First-principles data

Compound	Symmetry	Functional	Result
Pb3ZrTi2O9	Cm	DFT (r2SCAN)	Pb phonon band center 71 cm⁻¹; Zr phonon band center 226 cm⁻¹; Ti phonon band center 318 cm⁻¹; O phonon band center 375 cm⁻¹
KLaTiO4	P4/nmm	DFT (r2SCAN)	K phonon band center 146 cm⁻¹; La phonon band center 135 cm⁻¹; Ti phonon band center 346 cm⁻¹; O phonon band center 383 cm⁻¹
NdSBr	P21/c	r2SCAN+rVV10	Nd phonon band center 113 cm⁻¹; S phonon band center 238 cm⁻¹; Br phonon band center 98 cm⁻¹
CdGaAsS	R3m	DFT (r2SCAN)	Cd phonon band center 101 cm⁻¹; Ga phonon band center 172 cm⁻¹; As phonon band center 180 cm⁻¹; S phonon band center 258 cm⁻¹
MnAlSi	I4mm	DFT (r2SCAN)	Mn phonon band center 288 cm⁻¹; Al phonon band center 337 cm⁻¹; Si phonon band center 337 cm⁻¹
nitrate of potash-IV	-	DFT (r2SCAN)	K phonon band center 117 cm⁻¹; N phonon band center 934 cm⁻¹; O phonon band center 448 cm⁻¹
BaHf4(PO4)6	R-3	DFT (r2SCAN)	Ba phonon band center 80 cm⁻¹; Hf phonon band center 164 cm⁻¹; P phonon band center 661 cm⁻¹; O phonon band center 508 cm⁻¹
indium sulphide	P61	r2SCAN+rVV10	In phonon band center 122 cm⁻¹; S phonon band center 243 cm⁻¹
Sr2InOsO6	P21/c	DFT (r2SCAN)	Sr phonon band center 133 cm⁻¹; In phonon band center 186 cm⁻¹; Os phonon band center 197 cm⁻¹; O phonon band center 401 cm⁻¹
CaVF5	C2/c	r2SCAN+U	Ca phonon band center 228 cm⁻¹; V phonon band center 332 cm⁻¹; F phonon band center 283 cm⁻¹
Cd2Sn2Sb3P	C2	r2SCAN+rVV10	⟨ωph⟩ 134 cm⁻¹; Debye temperature from the first moment of the phonon density of states 257 K; largest phonon band gap 87 cm⁻¹; energy of zero-point lattice vibrations 24.9 meV per atom; specific heat capacity at constant volume cV (T = 298 K) 0.222 J/g·K
URuGa	P-62m	DFT (r2SCAN)	U phonon band center 85 cm⁻¹; Ru phonon band center 113 cm⁻¹; Ga phonon band center 166 cm⁻¹
SrTiGe2O7	C2	DFT (r2SCAN)	Sr phonon band center 150 cm⁻¹; Ti phonon band center 313 cm⁻¹; Ge phonon band center 297 cm⁻¹; O phonon band center 456 cm⁻¹
TlPb2Cl5	P21/c	r2SCAN+rVV10	Tl phonon band center 40 cm⁻¹; Pb phonon band center 61 cm⁻¹; Cl phonon band center 137 cm⁻¹
MgCu2-type HfMo2	-	DFT (r2SCAN)	Hf phonon band center 119 cm⁻¹; Mo phonon band center 192 cm⁻¹
TlSr2NbO6	P21/c	DFT (r2SCAN)	Tl phonon band center 120 cm⁻¹; Sr phonon band center 130 cm⁻¹; Nb phonon band center 246 cm⁻¹; O phonon band center 368 cm⁻¹
Ba2Sc2O5	Pnma	DFT (r2SCAN)	Ba phonon band center 109 cm⁻¹; Sc phonon band center 290 cm⁻¹; O phonon band center 354 cm⁻¹
Pb2Ti3O8	C2/m	r2SCAN+rVV10	Pb phonon band center 83 cm⁻¹; Ti phonon band center 282 cm⁻¹; O phonon band center 413 cm⁻¹
FeSbO2F2	C2/c	r2SCAN+U	Fe phonon band center 263 cm⁻¹; Sb phonon band center 161 cm⁻¹; O phonon band center 427 cm⁻¹; F phonon band center 284 cm⁻¹
B-type scandium(III) oxide	-	DFT (r2SCAN)	Sc phonon band center 281 cm⁻¹; O phonon band center 430 cm⁻¹
Ba3CaIrO6	R-3c	DFT (r2SCAN)	Ba phonon band center 106 cm⁻¹; Ca phonon band center 244 cm⁻¹; Ir phonon band center 178 cm⁻¹; O phonon band center 360 cm⁻¹
Mg3MnO4	Pmmm	r2SCAN+U	Mg phonon band center 332 cm⁻¹; Mn phonon band center 213 cm⁻¹; O phonon band center 420 cm⁻¹
InP4N7	Pmn21	DFT (r2SCAN)	In phonon band center 68 cm⁻¹; P phonon band center 573 cm⁻¹; N phonon band center 655 cm⁻¹
NdTaO4	C2/c	DFT (r2SCAN)	Nd phonon band center 147 cm⁻¹; Ta phonon band center 183 cm⁻¹; O phonon band center 447 cm⁻¹
CuAl3Se5	P1	DFT (r2SCAN)	Cu phonon band center 113 cm⁻¹; Al phonon band center 308 cm⁻¹; Se phonon band center 152 cm⁻¹
strontium dihydroxide	Pnma	DFT (r2SCAN)	Sr phonon band center 137 cm⁻¹; O phonon band center 328 cm⁻¹; H phonon band center 1609 cm⁻¹
C6H4Br2	P21/c	r2SCAN+rVV10	C phonon band center 827 cm⁻¹; H phonon band center 1650 cm⁻¹; Br phonon band center 115 cm⁻¹
Pt2GeO6	C2/m	r2SCAN+rVV10	Pt phonon band center 210 cm⁻¹; Ge phonon band center 258 cm⁻¹; O phonon band center 529 cm⁻¹
BiInS2	R-3m	r2SCAN+rVV10	Bi phonon band center 68 cm⁻¹; In phonon band center 61 cm⁻¹; S phonon band center 164 cm⁻¹
AgPt2Se3	P-3m1	DFT (r2SCAN)	Ag phonon band center 83 cm⁻¹; Pt phonon band center 129 cm⁻¹; Se phonon band center 174 cm⁻¹
terbium titanate	Fd-3m	DFT (r2SCAN)	Tb phonon band center 111 cm⁻¹; Ti phonon band center 274 cm⁻¹; O phonon band center 422 cm⁻¹
Mn2ZrS4	P4122	DFT (r2SCAN)	Mn phonon band center 147 cm⁻¹; Zr phonon band center 143 cm⁻¹; S phonon band center 235 cm⁻¹